Simulation summary

Task: estimate the DFT (PBEsol) result for Ga$_3$AlAs$_3$Sb in R3m.
Answer: unit-cell volume (hexagonal axes, 24 atoms) 580.1 Å³ and volume per atom 24.17 Å³

Q: What does r2SCAN+rVV10 give for CaPb3I8 in R-3m?
A: The volume of the conventional unit cell (hexagonal axes, Z = 3) is 1508 Å³ and the volume per atom is 41.88 Å³.

Q: What does r2SCAN+rVV10 give for La$_2$FeGaN$_4$ in C2?
A: The volume of the unit cell (Z = 4) is 455.7 Å³.

Task: estimate the DFT (r2SCAN) result for CaAc2IrO6 in P21/c.
Answer: unit cell volume 287.4 Å³, number of formula units Z 2 and volume per atom 14.37 Å³

Task: estimate the MACE-MPA-0 (machine-learned potential) result for K$_3$NaTe$_2$O$_8$ in P$\bar{3}$m1.
Answer: unit cell volume 262.4 Å³ and number of formula units Z 1

Task: estimate the GFN1-xTB (tight binding) result for ZrSSe in R3m (remark: doubtful: it relaxed to a cell whose proportions differ from the given one's by over 8%).
Answer: conventional cell volume (hexagonal axes) 201.0 Å³ and number of atoms in the cell 9

Task: estimate the DFT (PBEsol) result for La$_3$GaN$_4$ in Pm$\bar{3}$m.
Answer: unit cell volume 133.2 Å³ and number of formula units Z 1

Task: estimate the r2SCAN+rVV10 result for K$_2$Ni$_2$Se$_5$ in C2/c.
Answer: conventional cell volume 857.9 Å³ and number of formula units Z 4

Task: estimate the BLYP result for Ba5Ta4O15 in P-3m1.
Answer: unit cell volume 366.2 Å³ and number of formula units Z 1

Task: estimate the DFT (r2SCAN) result for ZrNi$_2$Cu in P4/mmm.
Answer: unit cell volume (Z = 1) 54.35 Å³

Task: estimate the DFT (r2SCAN) result for ZnGaP2N5 in Cc.
Answer: unit-cell volume 408.6 Å³ and number of atoms in the cell 36

Task: estimate the DFT (PBEsol) result for Li3LaBi2 in P-3m1.
Answer: volume of the conventional unit cell (Z = 1) 142.1 Å³ and volume per atom 23.68 Å³

Q: What does DFT (PBEsol) give for LaCuIn$_2$ in Cmcm?
A: The cell volume is 362.5 Å³ and the number of atoms in the cell is 16.

Q: What does vdW-DF3-opt2 give for Li$_2$In$_2$GeSe$_6$ in Cc?
A: The cell volume is 1133 Å³, the number of formula units Z is 4 and the volume per atom is 25.74 Å³.

Task: estimate the DFT (r2SCAN) result for Sr$_2$ScTaO$_6$ in P4/mmm.
Answer: unit-cell volume 133.7 Å³ and number of atoms in the cell 10

Task: estimate the PET-OMat-S (machine-learned potential) result for TiMoAl$_6$ in C2/m.
Answer: volume of the conventional unit cell 246.6 Å³ and number of atoms in the cell 16